Computed values

Compound; Space group; Functional; Result
In2Ni; #140; SevenNet-0 (machine-learned potential); "volume of the conventional unit cell 234.5 Å³; number of atoms in the cell 12; volume per atom 19.54 Å³"
Au2Pd2Sn; #139; BEEF-vdW; unit cell volume (Z = 2) 181.1 Å³
Ga4GeP2Se; I-42m; SevenNet-0 (machine-learned potential); "unit cell volume 358.6 Å³; number of atoms in the cell 16; volume per atom 22.41 Å³"
CsCl-type LaTl; Pm-3m; PBE; "volume of the conventional unit cell 63.72 Å³; number of formula units Z 1; volume per atom 31.86 Å³"
CuPSe2Tl2; #119; HSE06; "unit cell volume (12 atoms) 315.9 Å³; volume per atom 26.32 Å³"
Bi6IrRu; #12; r2SCAN+rVV10; conventional cell volume (32 atoms) 904.3 Å³
HfNbO4; #12; PBE; volume of the conventional unit cell (24 atoms) 323.7 Å³
Cs2Rb4Au6SbAs3; Pm; PBEsol; "unit cell volume 491.8 Å³; number of formula units Z 1"